crystal & space group & functional & result \\
\hline
Mg3Ag4Al & R-3m & r2SCAN & mean Bader charge on magnesium atoms 1.57 e; mean Bader charge on silver atoms -1.38 e; mean Bader charge on aluminum atoms 0.82 e \\
CuSbTe & Pnma & r2SCAN+rVV10 & mean Bader charge on copper atoms 0.15 e; mean Bader charge on antimony atoms 0.18 e; mean Bader charge on tellurium atoms -0.33 e \\
Ba3In2Si2 & Immm & r2SCAN & mean Bader charge on barium atoms 1.20 e; mean Bader charge on indium atoms -0.45 e; mean Bader charge on silicon atoms -1.34 e \\
Sr3In2P4 & C2/c & r2SCAN+rVV10 & mean Bader charge on strontium atoms 1.46 e; mean Bader charge on indium atoms 0.82 e; mean Bader charge on phosphorus atoms -1.50 e \\
La2Cu2O5 & C2/m & r2SCAN+U & mean Bader charge on lanthanum atoms 2.14 e; mean Bader charge on copper atoms 1.04 e; mean Bader charge on oxygen atoms -1.27 e \\
ScTi3Fe8 & R3m & r2SCAN & mean Bader charge on scandium atoms 1.46 e; mean Bader charge on titanium atoms 1.24 e; mean Bader charge on iron atoms -0.65 e \\
HgGaAlS4 & I-4 & r2SCAN & mean Bader charge on mercury atoms 0.62 e; mean Bader charge on gallium atoms 1.33 e; mean Bader charge on aluminum atoms 2.34 e; mean Bader charge on sulfur atoms -1.07 e \\
Cs2RbPuCl6 & P21/c & r2SCAN+U & mean Bader charge on cesium atoms 0.89 e; mean Bader charge on rubidium atoms 0.87 e; mean Bader charge on plutonium atoms 2.06 e; mean Bader charge on chlorine atoms -0.78 e \\
NpOSe & P4/nmm & r2SCAN & mean Bader charge on neptunium atoms 2.23 e; mean Bader charge on oxygen atoms -1.26 e; mean Bader charge on selenium atoms -0.96 e \\
KSeBr3 & P21/m & r2SCAN+rVV10 & mean Bader charge on potassium atoms 0.85 e; mean Bader charge on selenium atoms 0.35 e; mean Bader charge on bromine atoms -0.40 e \\
Tb5Ir4Ge10 & P4/mbm & r2SCAN & mean Bader charge on terbium atoms 1.61 e; mean Bader charge on iridium atoms -1.32 e; mean Bader charge on germanium atoms -0.28 e \\
Bi2SnS4 & Pnma & r2SCAN+rVV10 & mean Bader charge on bismuth atoms 1.35 e; mean Bader charge on tin atoms 1.11 e; mean Bader charge on sulfur atoms -0.95 e \\
RbBeInF6 & P21/m & r2SCAN & mean Bader charge on rubidium atoms 0.92 e; mean Bader charge on beryllium atoms 1.78 e; mean Bader charge on indium atoms 2.26 e; mean Bader charge on fluorine atoms -0.83 e \\
ZnAl & R-3m & r2SCAN & mean Bader charge on zinc atoms -0.42 e; mean Bader charge on aluminum atoms 0.42 e \\
Ta4Pt3S16 & C2/m & r2SCAN+rVV10 & mean Bader charge on platinum atoms 0.40 e; mean Bader charge on tantalum atoms 2.13 e; mean Bader charge on sulfur atoms -0.61 e \\
Rb2TlCrBr6 & P21/c & r2SCAN+U+rVV10 & mean Bader charge on rubidium atoms 0.86 e; mean Bader charge on thallium atoms 0.69 e; mean Bader charge on chromium atoms 1.50 e; mean Bader charge on bromine atoms -0.65 e \\